Computed values

formula; symmetry; case; method; result
Ti3Si; Pm-3n; on the lattice of V3Si; PBEsol; bulk modulus 262 GPa
PtSeS; #11; absolute temperature 300 K; r²SCAN+rVV10; "cubic forces at classical thermal displacements percent of harmonic 13; four phonon percent of heat carrying phonons scattering 4; tunnelling percent of conductivity 0.00"
NaTlMg2F6; #123; -; r²SCAN shifted to the HSE06 gap; "refractive index at long wavelengths 1.59; electronic permittivity 2.54; refractive index at 589 nm 1.61; birefringence at long wavelengths 0.012; birefringence at 589 nm 0.015; Abbe number 41"
MoNi6Au; #123; -; r²SCAN; bulk modulus 222 GPa